Formula & Symmetry & Method & Result \\
\hline
trigonal SrPb₂(BO₃)₂ & P-3 & r2SCAN+rVV10 & cell volume (Z = 1) 185.4 Å³; volume per atom 16.85 Å³ \\
RbYTe2 & R-3m & DFT-LDA & cell volume (hexagonal axes) 416.3 Å³; number of atoms in the cell 12 \\
SmTiO3Cl & C2/m & HSE & cell volume (Z = 4) 372.7 Å³ \\